Calculated properties

Calculations on Rb₂LiCrH₆ [P3̄m1] with MS2 yield a unit cell volume (Z = 1) of 152.1 Å³.
With LDA, we obtain for TlInRuH₆ [P312] a volume of the unit cell of 106.4 Å³ and a number of atoms in the cell of 9.
Calculations on Zr₃N₂Se₂Br₂ [P3̄m1] with r2SCAN+rVV10 yield a cell volume V of 190.4 Å³ and a number of atoms in the cell of 9.
With LDA, we obtain for Li₂AgSn [Fm3̄m] a unit cell volume of 250.1 Å³, a number of atoms in the cell of 16 and a volume per atom of 15.63 Å³.
With PET-MAD-S 1.6 (machine-learned potential), we obtain for Hf₂Ta₂WC₅ [Imm2] a unit cell volume of 227.5 Å³, a number of atoms in the cell of 20 and a volume per atom of 11.38 Å³.
Calculations on TiIrCoCu [F4̄3m] with r2SCAN yield a cell volume of 210.9 Å³ and a number of formula units Z of 4.
With SOGGA11, we obtain for RuPdAs [P4/nmm] a conventional cell volume (6 atoms) of 96.35 Å³.
With PBEsol, we obtain for AlB2-type NbB2 [P6/mmm] a unit-cell volume of 27.28 Å³, a number of atoms in the cell of 3 and a volume per atom of 9.093 Å³.
With LDA, we obtain for Al₄PAs₂Sb [P4̄2m] a volume of the conventional unit cell (8 atoms) of 185.3 Å³ and a volume per atom of 23.17 Å³.
With HISS, we obtain for BaEu₂Cu₆Al₃ [C2/m] a unit-cell volume (24 atoms) of 527.3 Å³.
With r2SCAN, we obtain for Li₂Al₂SeS₃ [C2] a cell volume of 329.6 Å³, a number of formula units Z of 2 and a volume per atom of 20.60 Å³.
Calculations on MnIrSi [P6̄2m] with r2SCAN yield a unit-cell volume (Z = 3) of 126.4 Å³.
Calculations on GaSb₂Se [C2/m] with PBEsol yield a unit cell volume (16 atoms) of 480.7 Å³ and a volume per atom of 30.05 Å³.
Calculations on Ru₂HfSi [Fm3̄m] with r2SCAN yield a cell volume of 232.2 Å³ and a number of atoms in the cell of 16.
With r2SCAN+rVV10, we obtain for La₂Te₅ [Cmcm] a cell volume (Z = 4) of 901.6 Å³ and a volume per atom of 32.20 Å³.
With PBEsol, we obtain for Mg₃ZnS₄ [P6̄m2] a unit cell volume of 163.1 Å³ and a number of formula units Z of 1.
Calculations on Mg₅Y [Cmmm] with revTPSS yield a unit cell volume (12 atoms) of 290.8 Å³ and a volume per atom of 24.24 Å³.
Calculations on KInSn₂Br₆ [C2/c] with r2SCAN+rVV10 yield a cell volume of 1319 Å³ and a number of formula units Z of 4.
With r2SCAN+U, we obtain for Cr₅O₁₂ [R32] a cell volume V (hexagonal axes, 51 atoms) of 756.3 Å³.
Calculations on ZrBe₁₃ [Fm3̄c] with r2SCAN yield a unit cell volume (112 atoms) of 999.0 Å³ and a volume per atom of 8.920 Å³.
With r2SCAN, we obtain for ordered Mg₂.₅Zn₀.₅Sb₂ [Pm] a cell volume V (10 atoms) of 253.6 Å³ and a volume per atom of 25.36 Å³.
Calculations on Sc₃AlN₄ [P2/m] with PET-OMAD-S (machine-learned potential) yield a conventional cell volume of 168.0 Å³, a number of formula units Z of 2 and a volume per atom of 10.50 Å³.
Calculations on caesium auride [Pm3̄m] with SevenNet-0+D3(BJ) (machine-learned potential) yield a unit cell volume (Z = 1) of 77.18 Å³.
Calculations on Mo₂Rh₃Ag₃ [Amm2] with r2SCAN yield a unit cell volume of 246.2 Å³, a number of atoms in the cell of 16 and a volume per atom of 15.39 Å³.